Formula & Symmetry & Theory & Result \\
\hline
silver nickel iridium oxide (AgNi$_{2}$IrO$_{6}$) & #146 & HSE06 & max. abs. magnetic moment per Ni atom (within atomic spheres) 1.67 Bohr magnetons; max. abs. magnetic moment per Ir atom (within atomic spheres) 0.95 Bohr magnetons; max. abs. magnetic moment per Ag atom (within atomic spheres) 0.20 Bohr magnetons; max. abs. magnetic moment per O atom (within atomic spheres) 0.12 Bohr magnetons \\
Cu(SO$_{4}$)$_{2}$ & #12 & HSE06 & max. abs. magnetic moment per Cu atom (within atomic spheres) 0.38 Bohr magnetons; max. abs. magnetic moment per O atom (within atomic spheres) 0.15 Bohr magnetons \\